## As2 Cr1 Hf6 in #189
r2SCAN+SOC results
MAE per unit volume: 0.30 MJ/m³
E_MAE: 0.32 meV per magnetic atom